Computed values

With r2SCAN+rVV10, we obtain for KCdSbSe3 in P21/m a field gradient Vzz (Sb) of -15.6 ×10²¹ V/m², a field gradient's asymmetry (Sb) of 0.01, a quadrupole coupling size (Sb) of 204 MHz and a highest NQR line (Sb) of 61.3 MHz.